DFT results

CuMnS$_2$ in Cm / DFT-r2SCAN / resistivity times mean free path along worst axis: 383 ×10⁻¹⁶ Ω m²
LiRh2Si2 in P4/mbm / DFT-r2SCAN / resistivity times mean free path along worst axis: 21.1 ×10⁻¹⁶ Ω m²
AgAuSn$_4$ in I$\bar{4}$m2 / DFT-r2SCAN / resistivity times mean free path along worst axis: 10.6 ×10⁻¹⁶ Ω m²
Mg4Ni3In8 in P-4m2 / DFT-r2SCAN / resistivity times mean free path along worst axis: 16.6 ×10⁻¹⁶ Ω m²
V$_5$WMo$_2$ in Pbam / DFT-r2SCAN / resistivity times mean free path along worst axis: 12.0 ×10⁻¹⁶ Ω m²
CaBi(AsO4)2 in I-4 / DFT-r2SCAN / resistivity times mean free path along worst axis: 72.0 ×10⁻¹⁶ Ω m²
NiRh$_2$Sn$_6$ in P2$_1$/c / DFT-r2SCAN / resistivity times mean free path along worst axis: 32.8 ×10⁻¹⁶ Ω m²
ZrTiPd in I4mm / DFT-r2SCAN / resistivity times mean free path along worst axis: 13.9 ×10⁻¹⁶ Ω m²
Zr2ZnAl in Cmmm / DFT-r2SCAN / resistivity times mean free path along worst axis: 24.7 ×10⁻¹⁶ Ω m²
CrIr$_2$Al$_8$ in Immm / DFT-r2SCAN / resistivity times mean free path along worst axis: 271 ×10⁻¹⁶ Ω m²
TmNiP in P6$_3$/mmc / DFT-r2SCAN / resistivity times mean free path along worst axis: 17.8 ×10⁻¹⁶ Ω m²
Pd$_6$CuZn$_2$ in P4$_2$/mnm / DFT-r2SCAN / resistivity times mean free path along worst axis: 39.9 ×10⁻¹⁶ Ω m²
Zr$_4$AgC$_3$ in P6$_3$/mmc / DFT-r2SCAN / resistivity times mean free path along worst axis: 36.2 ×10⁻¹⁶ Ω m² / spin polarisation of current: 7 %
MnNb4S8 in P63/mmc / DFT-r2SCAN / resistivity times mean free path along worst axis: 84.4 ×10⁻¹⁶ Ω m² / spin polarisation of current: -15 %
Y12Ni5Sn in Immm / DFT-r2SCAN / resistivity times mean free path along worst axis: 35.2 ×10⁻¹⁶ Ω m²
MnCoAl$_{12}$ in Amm2 / DFT-r2SCAN / resistivity times mean free path along worst axis: 67.2 ×10⁻¹⁶ Ω m²
AgPd2Te3 in P-3m1 / DFT-r2SCAN / resistivity times mean free path along worst axis: 129 ×10⁻¹⁶ Ω m²
MgPd$_3$In$_2$ in P$\bar{3}$m1 / DFT-r2SCAN / resistivity times mean free path along worst axis: 9.52 ×10⁻¹⁶ Ω m²
Ag$_5$MnTe$_6$ in C2/m / r2SCAN+rVV10 / resistivity times mean free path along worst axis: 18.8 ×10⁻¹⁶ Ω m² / spin polarisation of current: 43 %
Y$_6$Ir$_5$Al$_7$ in P6$_3$/mcm / DFT-r2SCAN / resistivity times mean free path along worst axis: 48.0 ×10⁻¹⁶ Ω m²
CaCu$_4$Zn$_4$ in I4/m / DFT-r2SCAN / resistivity times mean free path along worst axis: 13.7 ×10⁻¹⁶ Ω m²
HoTiGe in P4/nmm / DFT-r2SCAN / resistivity times mean free path along worst axis: 67.0 ×10⁻¹⁶ Ω m² / spin polarisation of current: -13 %
NbFeRh$_2$ in P4/mmm / DFT-r2SCAN / resistivity times mean free path along worst axis: 12.3 ×10⁻¹⁶ Ω m² / spin polarisation of current: -40 %
FeCo$_7$ in Fmmm / DFT-r2SCAN / resistivity times mean free path along worst axis: 8.79 ×10⁻¹⁶ Ω m² / spin polarisation of current: 62 %
Pd₂CeSi₂ in I4/mmm, No. 139 / DFT-r2SCAN / resistivity times mean free path along worst axis: 18.1 ×10⁻¹⁶ Ω m²
BaMgIrSi in P4/nmm / DFT-r2SCAN / resistivity times mean free path along worst axis: 103 ×10⁻¹⁶ Ω m²
CeIrPtSi$_2$ in P4/nmm / DFT-r2SCAN / resistivity times mean free path along worst axis: 55.1 ×10⁻¹⁶ Ω m²
TiMnAl$_2$ in P4/mmm / DFT-r2SCAN / resistivity times mean free path along worst axis: 10.9 ×10⁻¹⁶ Ω m² / spin polarisation of current: 7 %
Pd5Pt6Au in Immm / DFT-r2SCAN / resistivity times mean free path along worst axis: 6.79 ×10⁻¹⁶ Ω m² / spin polarisation of current: 13 %
MnPt$_5$Zn$_4$ in P4/mmm / DFT-r2SCAN / resistivity times mean free path along worst axis: 17.6 ×10⁻¹⁶ Ω m²
Ti$_6$O in P$\bar{3}$1c / DFT-r2SCAN / resistivity times mean free path along worst axis: 26.6 ×10⁻¹⁶ Ω m²
PdAl$_4$Si in R$\bar{3}$m / DFT-r2SCAN / resistivity times mean free path along worst axis: 27.0 ×10⁻¹⁶ Ω m²